Computed values

Q: What does r2SCAN+U give for triclinic Cr2Li3O5 (P-1)?
A: The magnetic transition temperature (MFA) is 157 K, the Curie–Weiss temperature is 17 K, the spin-wave bandwidth is 67 meV, the maximum magnon velocity v_max is 4.4 km/s and the minimum spin-wave velocity is 0.41 km/s.

Task: estimate the r²SCAN result for CaSnRuO6 (P-31c).
Answer: magnetic transition temperature (MFA) 278 K, Curie–Weiss temperature 278 K and spin-wave bandwidth 106 meV

Q: What does r²SCAN give for GaCrS3 (Pnma)?
A: The magnetic transition temperature (MFA) is 200 K, the Curie–Weiss temperature is 154 K, the spin-wave bandwidth is 57 meV and the minimum spin-wave velocity is 2.8 km/s.